At the r²SCAN level, Zr2Ru3Sb2 [R3m] (at 300 K) shows a κph of 11 W/m-K, a lattice thermal conductivity κ_pure of isotopically pure material of 12 W/m-K, a κL at 100 nm grain size of 7.6 W/m-K, a lattice heat diffusivity of 5.3 mm²/s, a volumetric specific heat at constant volume of 2.13 MJ/(m³ K) and a specific-heat-weighted anharmonic phonon linewidth in percent of frequency of 0.39.
At the r²SCAN level, Al5P2As3 [Imm2] (remark: without LO-TO splitting) shows a top zone-centre optical mode of 437 cm-1.
At the PBEsol+SOC level, CeAg₂In Heusler compound shows a magnetization M of 0.15 μB per atom.
At the rVV10 level, IrAl₆Si₂ [#189] shows a formation enthalpy of -0.22 eV per atom.
At the dielectric-dependent PBE0 level, the 4H-SiC–Y₀.₅Zr₀.₅O₁.₂₇N₀.₃₂ interface (remark: a learned potential made the glass) shows a computed energy gap of the insulator of 4.502 eV.
According to r²SCAN, InSn₂Sb₃ [#63] has an average volume per atom of 28.7 Å³/atom.
According to r²SCAN, Sc₃Co₄Pd₂In₃ [#139] has a magnetization M of 0.00 μB per atom.
According to PET-OMat-S (machine-learned potential), neutral V_Si in Sn₂Ge₅Si [#8] (pure-element reservoirs, 32-atom supercell) has an energy of formation of 1.25 eV.